DFT (LDA) predicts that MoW6 (C2/m, no. 12) has a volume of the conventional unit cell (14 atoms) of 216.0 Å³.
r2SCAN+rVV10 predicts that Zn2PoO3F2 (P-1) has a volume of the conventional unit cell (Z = 2) of 213.4 Å³.
PBEsol0 gives Bi2O2S (P-3m1, no. 164) a volume of the conventional unit cell (5 atoms) of 89.26 Å³.
PET-OMAD-S (machine-learned potential) predicts that Au4GeSb3 (Pm-3m) has a volume of the conventional unit cell of 175.3 Å³, a number of formula units Z of 1 and a volume per atom of 21.91 Å³.
r2SCAN+U+rVV10 predicts that C3H9Cl3MnN2O2 (Pca2_1, no. 29) has a volume of the conventional unit cell (Z = 4) of 949.6 Å³.
r2SCAN+SOC predicts that TiMo2SiC4 (P3m1, no. 156) has a volume of the conventional unit cell (8 atoms) of 98.30 Å³.
DFT (r2SCAN) predicts that BaSrYCu4O8 (Amm2, no. 38) has a volume of the conventional unit cell (Z = 2) of 391.8 Å³.
DFT (r2SCAN) gives Y3RhGa3 (Cmcm, no. 63) a volume of the conventional unit cell of 598.1 Å³, a number of atoms in the cell of 28 and a volume per atom of 21.36 Å³.
r2SCAN+U predicts that BiCoO(AsO4) (P-1, no. 2) has a volume of the conventional unit cell (Z = 2) of 214.1 Å³.
DFT (r2SCAN) predicts that CaPtGeO6 (P-31c) has a volume of the conventional unit cell of 223.6 Å³, a number of atoms in the cell of 18 and a volume per atom of 12.42 Å³.
DFT (r2SCAN) predicts that La3YAu4Si4 (C2/m, no. 12) has a volume of the conventional unit cell (24 atoms) of 545.7 Å³.
DFT-PBE gives LaCuOTe (P4/nmm) a volume of the conventional unit cell (Z = 2) of 165.5 Å³.
DFT-PBE predicts that TaSi4C5 (R3m, no. 160) has a volume of the conventional unit cell (hexagonal axes) of 337.9 Å³ and a number of formula units Z of 3.
r2SCAN+rVV10 predicts that BaGe2S5 (C2, no. 5) has a volume of the conventional unit cell (Z = 2) of 396.6 Å³ and a volume per atom of 24.79 Å³.
DFT (r2SCAN) gives MgFe2Al9 (P6/mmm, no. 191) a volume of the conventional unit cell (Z = 1) of 192.0 Å³.
DFT (r2SCAN) predicts that TiNb2CN2 (I4/mmm) has a volume of the conventional unit cell (Z = 2) of 127.5 Å³.
DFT (r2SCAN) predicts that SrIn (Cmcm, no. 63) has a volume of the conventional unit cell (Z = 4) of 281.6 Å³ and a volume per atom of 35.21 Å³.
TPSS gives elpasolite Cs2KScCl6 (Fm-3m) a volume of the conventional unit cell of 1370 Å³, a number of atoms in the cell of 40 and a volume per atom of 34.24 Å³.
r2SCAN+rVV10 predicts that Rb4HgCl6 (R-3c) has a volume of the conventional unit cell (hexagonal axes, Z = 6) of 2048 Å³.
PET-OMat-S (machine-learned potential) predicts that Cd8S4Te3Se (P3m1, no. 156) has a volume of the conventional unit cell of 484.1 Å³ and a number of atoms in the cell of 16.
r2SCAN+U gives Fe5Ti3O12 (P1, no. 1) a volume of the conventional unit cell of 418.8 Å³ and a number of atoms in the cell of 40.
DFT (r2SCAN) predicts that ScZrAu2 (Pm) has a volume of the conventional unit cell of 80.80 Å³ and a number of formula units Z of 1.
WC predicts that HfNiSn half-Heusler has a volume of the conventional unit cell (Z = 4) of 221.1 Å³.
r2SCAN+rVV10 predicts that Sr2CuAgSb2 (P-6m2, no. 187) has a volume of the conventional unit cell (Z = 1) of 161.8 Å³ and a volume per atom of 26.96 Å³.
EAM (force field) gives ZrGa2-type TiAl2 a volume of the conventional unit cell (12 atoms) of 205.5 Å³.
PBE+D3(BJ) predicts that ScAgBr4 (P2/m) has a volume of the conventional unit cell of 169.1 Å³ and a number of formula units Z of 1.
DFT-PBE predicts that InBNP (P3m1) has a volume of the conventional unit cell of 56.56 Å³ and a number of formula units Z of 1.
GFN1-xTB (tight binding) gives Mo3VS8 (Pmm2, no. 25) (remark: doubtful: it relaxed to a cell whose proportions differ from the given one's by over 8%) a volume of the conventional unit cell (12 atoms) of 206.0 Å³.
DFT (r2SCAN) predicts that K2PbHgF8 (P2/m) has a volume of the conventional unit cell of 207.5 Å³, a number of formula units Z of 1 and a volume per atom of 17.29 Å³.
r2SCAN+rVV10 predicts that Tl3ScPu3S8 (R-3m) has a volume of the conventional unit cell (hexagonal axes) of 1225 Å³, a number of atoms in the cell of 45 and a volume per atom of 27.23 Å³.
DFT-PBEsol gives Na3Li3Cl4I2 (P2/m, no. 10) a volume of the conventional unit cell (Z = 1) of 268.4 Å³.
DFT-PBEsol gives Pb7S2Se2Te3 (R-3m, no. 166) a volume of the conventional unit cell (hexagonal axes) of 1243 Å³ and a number of formula units Z of 3.